First-principles data

With PET-MAD-S 1.6+D3(BJ) (machine-learned potential), we obtain for Au₂HgSiS₂Se₂ (Fmm2) (on the lattice of Ag2HgSiS2Se2) a min. optical phonon freq. at Γ (imag. as negative) of -49.50 cm⁻¹.